| compound | symmetry | functional | result |
|---|---|---|---|
| GaAlBSb3 | Imm2, orthorhombic | PBEsol+D3(BJ)-ATM | E_form 0.2 eV/atom |
| ScAgZn14 | Amm2, orthorhombic | r²SCAN | mean net atomic charge of Sc from Bader analysis 1.44 e; mean net atomic charge of Ag from Bader analysis -0.48 e; mean net atomic charge of Zn from Bader analysis -0.07 e |